[HSE06 hybrid DFT] SrMn(PO4)2 (C2/m): calculated smallest direct band-gap energy E_g,dir = 3.33 eV
[HSE06 hybrid DFT] CaSeO4·2H2O (C2/c): calculated smallest direct band-gap energy E_g,dir = 6.42 eV, calculated E_g (with SOC) = 6.42 eV
[r2SCAN meta-GGA] Cs2B12H12 (Fm-3): calculated smallest direct band-gap energy E_g,dir = 5.92 eV
[HSE06 hybrid DFT] Fr2NiSe2 (Immm): calculated smallest direct band-gap energy E_g,dir = 2.46 eV, calculated E_g (with SOC) = 1.97 eV, calculated SOC-corrected minimum direct gap = 2.41 eV
[HSE06 hybrid DFT] C12H17ClN2OS (P-1): calculated smallest direct band-gap energy E_g,dir = 4.51 eV, calculated E_g (with SOC) = 4.47 eV
[HSE06 hybrid DFT] Y2SnAt2 (R-3m): calculated smallest direct band-gap energy E_g,dir = 0.93 eV, calculated E_g (with SOC) = 0.00 eV
[r2SCAN meta-GGA] SnP4O12 (Pbcn): calculated smallest direct band-gap energy E_g,dir = 4.53 eV, calculated E_g (with SOC) = 4.54 eV
[r2SCANh] MgSO3·5H2O (P1): calculated smallest direct band-gap energy E_g,dir = 6.38 eV, calculated density = 1.94 g/cm^3, energy above the lowest-energy combination of other phases = 37 meV/atom
[HSE06 hybrid DFT] Na2HfSnSe4 (P2/m): calculated smallest direct band-gap energy E_g,dir = 0.52 eV, calculated E_g (with SOC) = 0.33 eV, calculated SOC-corrected minimum direct gap = 0.51 eV
[HSE06 hybrid DFT] Rb3CePu2O9 (Cm): calculated smallest direct band-gap energy E_g,dir = 2.26 eV
[HSE06 hybrid DFT] Li2Cu2TeO6 (C2/m): calculated smallest direct band-gap energy E_g,dir = 3.97 eV, calculated E_g (with SOC) = 3.91 eV
[r2SCAN+rVV10] MoTeSe (P63mc): calculated smallest direct band-gap energy E_g,dir = 1.31 eV, calculated E_g (with SOC) = 0.79 eV